Simulation summary

| Crystal | Space group | Functional | Result | experiment |
|---|---|---|---|---|
| NbSi | Cmcm | DFT (PBEsol) | lowest optical phonon at the zone centre (negative if imaginary) 184.8 cm⁻¹; mean linear thermal expansion coefficient at 300 K 7.696 10⁻⁶/K; mean Grüneisen parameter at 300 K 1.890; heat capacity at constant pressure at 300 K 44.30 J/(mol K); entropy at 298.15 K 48.94 J/(mol K) | - |
| zincblende cadmium monosulfide (CdS) | F-43m, #216 | r²SCAN, quasi-harmonic to first order, at constant pressure, with the electrons' part, if any | heat capacity at constant pressure at 300 K by r2SCAN 46.4 J/(mol K) | CdS (wurtzite, P63mc): heat capacity = 48.6 J/(mol K) (single crystal, 298 K) |